First-principles data

| Compound | Symmetry | Case | Theory | Remark | Result |
|---|---|---|---|---|---|
| La2AgAu | Pmn21 | - | r2SCAN | - | La 5d projected DOS at the Fermi level (states/eV per La atom) 0.85; La 4f projected DOS at the Fermi level (states/eV per La atom) 0.10; Ag 4d projected DOS at the Fermi level (states/eV per Ag atom) 0.033; Au 5d projected DOS at the Fermi level (states/eV per Au atom) 0.047 |
| Sc6IrPt5 | Cmmm | - | r2SCAN | - | ρλ figure of merit along the worst transport axis 9.05 ×10⁻¹⁶ Ω m² |
| ScMg4Pt5 | P4/mmm | - | r2SCAN | - | width of the energy range where the principal components of Re ε differ in sign 0.00 eV; average interband contribution to Im(ε) in the 800–2500 nm range 31 |
| L21 Ni<sub>2</sub>TaAl | - | - | PBE+D3 | - | heat of formation -0.48 eV/atom |
| Co2ZnGa2 | P4/mbm | - | r2SCAN with spin–orbit coupling | - | m<sub>orb</sub>(Co) for M ∥ c 0.044 μ_B; m<sub>L</sub>(Co) with spins along the a direction 0.036 μ_B |
| Zr<sub>4</sub>CON<sub>2</sub> | #10 | - | r2SCAN | - | CIELAB lightness L* 88; a* (CIELAB colour) -5; CIELAB b* 22; chroma (C*<sub>ab</sub>) 22 |
| Zn<sub>2</sub>NCl | #33 | - | r2SCAN | signs depend on the cell's orientation | ionic contribution to the electro-optic coefficient r<sub>13</sub> -10.6 pm/V; ionic contribution to the electro-optic coefficient r<sub>23</sub> -8.77 pm/V; ionic contribution to the electro-optic coefficient r<sub>33</sub> 4.85 pm/V; ionic contribution to the electro-optic coefficient r<sub>51</sub> -1.56 pm/V; ionic contribution to the electro-optic coefficient r<sub>42</sub> -1.18 pm/V |
| Au<sub>4</sub>Zn<sub>3</sub> | #148 | - | r2SCAN | - | R at λ = 450 nm 63 %; R at λ = 550 nm 64 %; R at λ = 633 nm 79 %; R at λ = 650 nm 82 % |
| Ce<sub>8</sub>Re<sub>13</sub>B<sub>12</sub> | #166 | - | r2SCAN | - | ρλ figure of merit along the worst transport axis 28.6 ×10⁻¹⁶ Ω m² |
| BaPd(SO4)2 | C2/m | F on O's site, site 4i at 0.36 0 0.03, in the growth that favours it most | r2SCAN with HSE06 band edges | - | formation energy ΔE<sub>f</sub> with the Fermi level at the center of the bandgap 0.90 eV |
| R-3m AgScO2(0001) on R-3c LaAlO3(01-12), fit 3 | - | - | r2SCAN+rVV10 | - | closest atomic contact across the interface 2.21 Å |
| BiMnO<sub>4</sub> | #109 | - | r2SCAN+U | - | Mn magnetic moment 3.37 μ_B |